Calculated properties

| Crystal | Symmetry | Method | Result |
|---|---|---|---|
| YBO2Se | Cmc21 | r2SCAN | energy of formation -2.71 eV/atom |
| Hf3GeC2 | P63/mmc | r2SCAN | colour CIELAB (L*) 78; colour CIELAB (a*) -1; colour CIELAB (b*) 5; colour CIELAB (C*) 5 |